Simulation summary

C12H16Cl3Cu3N4 (space group P-1); r2SCAN+rVV10; cell volume 799.5 Å³; number of formula units Z 2
AlN (space group P63/mmc); rev-vdW-DF2; cell volume 61.83 Å³; number of formula units Z 2; volume per atom 15.46 Å³
CaAu (space group Cmcm); PBEsol; cell volume 196.3 Å³; number of formula units Z 4
VCo2B4 (space group Immm); HSE06; cell volume (14 atoms) 105.6 Å³
Ni2Cu7 (space group P-31m); PET-OMat-S (machine-learned potential); cell volume (9 atoms) 103.5 Å³
NiAg (space group Pm-3m); MACE-MPA-0 (machine-learned potential); cell volume 28.98 Å³; number of atoms in the cell 2
CdSn (space group Pm-3m); HSE03; cell volume 51.02 Å³; number of formula units Z 1
BaFe2SnO6 (space group P4/mmm); PET-OMat-S (machine-learned potential); cell volume (Z = 1) 123.3 Å³
Fr4Na4Te3Se (space group I4mm); HISS; cell volume 958.0 Å³; number of atoms in the cell 24
TaWO4 (space group P-6m2); rVV10; cell volume 72.94 Å³; number of formula units Z 1; volume per atom 12.16 Å³
InGa2BNP3 (space group P1); vdW-DF2; cell volume 145.7 Å³; number of atoms in the cell 8; volume per atom 18.21 Å³
LuTa5C6 (space group C2/m); r2SCAN; cell volume (Z = 2) 275.3 Å³
Ir2As3N (space group P2_1); SevenNet-l3i5 (machine-learned potential) (remark: doubtful: it relaxed to a cell whose proportions differ from the given one's by over 8%); cell volume 201.2 Å³; number of formula units Z 2
In4GaSb2As3 (space group Cm); PET-OMat-S (machine-learned potential); cell volume (20 atoms) 619.1 Å³
monoclinic fergusonite LuNbO4; SCAN+rVV10; cell volume (Z = 4) 280.8 Å³
Na3ThF7 (space group Cm); r2SCAN; cell volume 342.8 Å³; number of atoms in the cell 22
MgCdPt2O6 (space group R3); r2SCAN; cell volume (hexagonal axes, 30 atoms) 346.2 Å³
NiIn5 (space group Pmma); r2SCAN; cell volume (12 atoms) 266.9 Å³
InTiAsO6 (space group P-31c); r2SCAN; cell volume 194.9 Å³; number of atoms in the cell 18
Nb2Co2GaBi (space group I-42d); PBEsol; cell volume 399.5 Å³; number of formula units Z 4; volume per atom 16.65 Å³
Hf2N2S (space group P-3m1); r2SCAN; cell volume 71.20 Å³; number of formula units Z 1
PtNi5Al2 (space group R-3m); PBE; cell volume (hexagonal axes) 290.8 Å³; number of formula units Z 3
PdAlGe (space group F-43m); r2SCAN; cell volume 206.6 Å³; number of formula units Z 4; volume per atom 17.22 Å³
LiSrLa3FeO8 (space group Amm2); r2SCAN+U; cell volume 367.1 Å³; number of formula units Z 2; volume per atom 13.11 Å³